DFT results

r2SCAN+rVV10 predicts that NaBa₂Te₃ (sodium barium telluride) [C2/m, No. 12] has a volume of 42 Å³ per atom.

r²SCAN gives Li₄₇N₁₁Te₇ [Cm, No. 8] a density of 2.77 g/cm³, an energy above competing phases of 28 meV/atom and a cohesive energy of 2.88 eV/atom.